First-principles data

Formula  Symmetry  Method  Result
La2MgRh4P3  P-4m2  r²SCAN  unscreened free-carrier plasma energy ħω_p 2.92 eV; lowest of the three principal unscreened plasma energies 2.31 eV; lowest plasmon excitation energy 15.84 eV; solar absorptance at zero transmittance 50 %; T_vis of a 10 nm film 29 %; bandwidth of hyperbolic dispersion 0.00 eV
Ti6N  P-31m  r²SCAN  unscreened free-carrier plasma energy ħω_p 2.24 eV; lowest of the three principal unscreened plasma energies 2.05 eV; lowest plasmon excitation energy 16.61 eV; solar absorptance at zero transmittance 43 %; T_vis of a 10 nm film 18 %; bandwidth of hyperbolic dispersion 0.00 eV
Mg2IrAu  P4/mmm  r²SCAN  unscreened free-carrier plasma energy ħω_p 5.58 eV; lowest of the three principal unscreened plasma energies 5.34 eV; lowest plasmon excitation energy 12.64 eV; plasmonic quality factor −ε_1/ε_2 at 633 nm 0.84; solar absorptance at zero transmittance 33 %; T_vis of a 10 nm film 27 %
manganese  Im-3m  r²SCAN  unscreened free-carrier plasma energy ħω_p 5.94 eV; lowest plasmon excitation energy 6.31 eV; solar absorptance at zero transmittance 47 %; T_vis of a 10 nm film 44 %; average interband ε₂ between 800 and 2500 nm 4.6
ErCu4Ag  F-43m  r²SCAN  unscreened free-carrier plasma energy ħω_p 3.88 eV; lowest plasmon excitation energy 10.24 eV; plasmonic quality factor −ε_1/ε_2 at 633 nm 0.07; solar absorptance at zero transmittance 35 %; T_vis of a 10 nm film 24 %; average interband ε₂ between 800 and 2500 nm 37
Ti2Ir3Zn  P4/mmm  r²SCAN  unscreened free-carrier plasma energy ħω_p 4.94 eV; lowest of the three principal unscreened plasma energies 4.43 eV; lowest plasmon excitation energy 13.50 eV; solar absorptance at zero transmittance 44 %; T_vis of a 10 nm film 18 %; bandwidth of hyperbolic dispersion 0.00 eV
V4Zn  I4/mmm  r²SCAN  unscreened free-carrier plasma energy ħω_p 3.52 eV; lowest plasmon excitation energy 16.49 eV; solar absorptance at zero transmittance 40 %; T_vis of a 10 nm film 20 %; average interband ε₂ between 800 and 2500 nm 43
YPtCuSi2  I-4m2  r²SCAN  unscreened free-carrier plasma energy ħω_p 5.26 eV; lowest of the three principal unscreened plasma energies 4.80 eV; lowest plasmon excitation energy 16.49 eV; plasmonic quality factor −ε_1/ε_2 at 633 nm 0.04; solar absorptance at zero transmittance 44 %; T_vis of a 10 nm film 35 %
Mg4In2N  I41/amd  r²SCAN  unscreened free-carrier plasma energy ħω_p 3.75 eV; lowest of the three principal unscreened plasma energies 1.61 eV; lowest plasmon excitation energy 12.32 eV; solar absorptance at zero transmittance 43 %; T_vis of a 10 nm film 14 %; bandwidth of hyperbolic dispersion 0.31 eV
Hf8C5N3  R-3m  r²SCAN  unscreened free-carrier plasma energy ħω_p 6.05 eV; lowest of the three principal unscreened plasma energies 5.97 eV; lowest plasmon excitation energy 22.14 eV; solar absorptance at zero transmittance 46 %; T_vis of a 10 nm film 63 %; bandwidth of hyperbolic dispersion 0.00 eV
In7Ga2Bi2  C2/m  r²SCAN  unscreened free-carrier plasma energy ħω_p 6.37 eV; lowest of the three principal unscreened plasma energies 5.65 eV; lowest plasmon excitation energy 11.51 eV; plasmonic quality factor −ε_1/ε_2 at 633 nm 1.4; solar absorptance at zero transmittance 15 %; T_vis of a 10 nm film 12 %
CaCu5-type NdPt5  -  r²SCAN  unscreened free-carrier plasma energy ħω_p 5.25 eV; lowest of the three principal unscreened plasma energies 4.61 eV; lowest plasmon excitation energy 9.51 eV; plasmonic quality factor −ε_1/ε_2 at 633 nm 0.30; solar absorptance at zero transmittance 34 %; T_vis of a 10 nm film 19 %
Mg5PdPt6  Immm  r²SCAN  unscreened free-carrier plasma energy ħω_p 5.19 eV; lowest of the three principal unscreened plasma energies 4.77 eV; lowest plasmon excitation energy 16.35 eV; plasmonic quality factor −ε_1/ε_2 at 633 nm 0.37; solar absorptance at zero transmittance 33 %; T_vis of a 10 nm film 26 %
Ti2TaSi2  P4/mbm  r²SCAN  unscreened free-carrier plasma energy ħω_p 3.54 eV; lowest of the three principal unscreened plasma energies 3.23 eV; lowest plasmon excitation energy 19.64 eV; solar absorptance at zero transmittance 45 %; T_vis of a 10 nm film 25 %; bandwidth of hyperbolic dispersion 0.00 eV
CaNi2Cu  R3m  r²SCAN  unscreened free-carrier plasma energy ħω_p 4.75 eV; lowest of the three principal unscreened plasma energies 3.19 eV; lowest plasmon excitation energy 8.41 eV; plasmonic quality factor −ε_1/ε_2 at 633 nm 0.27; solar absorptance at zero transmittance 44 %; T_vis of a 10 nm film 30 %
ordered NiGe0.25Si0.75  Pm  r²SCAN  unscreened free-carrier plasma energy ħω_p 5.37 eV; lowest of the three principal unscreened plasma energies 4.86 eV; lowest plasmon excitation energy 20.56 eV; solar absorptance at zero transmittance 46 %; T_vis of a 10 nm film 21 %; bandwidth of hyperbolic dispersion 0.00 eV
GaZr4N3  P63/mmc  r²SCAN  unscreened free-carrier plasma energy ħω_p 2.91 eV; lowest plasmon excitation energy 15.11 eV; plasmonic quality factor −ε_1/ε_2 at 633 nm 0.25; solar absorptance at zero transmittance 36 %; T_vis of a 10 nm film 21 %; bandwidth of hyperbolic dispersion 0.00 eV
VRh6Al  P4/mmm  r²SCAN  unscreened free-carrier plasma energy ħω_p 4.76 eV; lowest of the three principal unscreened plasma energies 4.65 eV; lowest plasmon excitation energy 21.76 eV; plasmonic quality factor −ε_1/ε_2 at 633 nm 0.47; solar absorptance at zero transmittance 27 %; T_vis of a 10 nm film 8 %
La2NiPt3Sb4  P-4m2  r²SCAN  unscreened free-carrier plasma energy ħω_p 3.61 eV; lowest of the three principal unscreened plasma energies 2.63 eV; lowest plasmon excitation energy 14.57 eV; solar absorptance at zero transmittance 46 %; T_vis of a 10 nm film 28 %; bandwidth of hyperbolic dispersion 0.00 eV
LaYCu2Bi4  P4mm  r²SCAN+rVV10  unscreened free-carrier plasma energy ħω_p 4.96 eV; lowest of the three principal unscreened plasma energies 2.48 eV; lowest plasmon excitation energy 13.60 eV; solar absorptance at zero transmittance 43 %; T_vis of a 10 nm film 21 %; bandwidth of hyperbolic dispersion 0.00 eV
Ti2AlN  R-3m  r²SCAN  unscreened free-carrier plasma energy ħω_p 3.73 eV; lowest plasmon excitation energy 16.18 eV; solar absorptance at zero transmittance 45 %; T_vis of a 10 nm film 22 %; bandwidth of hyperbolic dispersion 0.00 eV; average interband ε₂ between 800 and 2500 nm 30
BaSr3Au  Pm-3m  r²SCAN  unscreened free-carrier plasma energy ħω_p 2.38 eV; lowest plasmon excitation energy 4.17 eV; transparency window width above the plasmon energy 0.15 eV; plasmonic quality factor −ε_1/ε_2 at 633 nm 0.65; solar absorptance at zero transmittance 39 %; T_vis of a 10 nm film 50 %
La21Mn8C12Bi7  Fm-3m  r²SCAN  unscreened free-carrier plasma energy ħω_p 0.75 eV; lowest plasmon excitation energy 12.50 eV; solar absorptance at zero transmittance 57 %; T_vis of a 10 nm film 34 %; average interband ε₂ between 800 and 2500 nm 19
Zr3Ni2Zn3  P-62m  r²SCAN  unscreened free-carrier plasma energy ħω_p 3.88 eV; lowest of the three principal unscreened plasma energies 3.04 eV; lowest plasmon excitation energy 14.95 eV; plasmonic quality factor −ε_1/ε_2 at 633 nm 0.08; solar absorptance at zero transmittance 40 %; T_vis of a 10 nm film 21 %